Simulation summary

| Crystal | Symmetry | Theory | Magnetocrystalline anisotropy (MCA) [meV per magnetic atom] | Magnetic polarization J (spin only) [T] |
|---|---|---|---|---|
| Sc3MgFe8 | R3m | r2SCAN + spin-orbit coupling | -0.0080 | 1.05 |
| V4Fe3Ru | P4/mmm | r2SCAN + spin-orbit coupling | -0.0047 | 0.38 |